Calculated properties

Calculations on the hydrogen–oxygen complex (H_i–O_i) in diamond cubic silicon (Fd-3m, no. 227) with HSE06 hybrid DFT yield a metastable transition level above valence band (+1/0) of 0.97 eV, a metastable transition level below conduction band (+1/0) of 0.17 eV, a metastable transition level above valence band (0/-1) of 0.45 eV and a metastable transition level below conduction band (0/-1) of 0.70 eV.
Calculations on InNbNi14 (P4/mmm, no. 123) with r2SCAN meta-GGA yield a net magnetic moment of 0.0 μB/atom.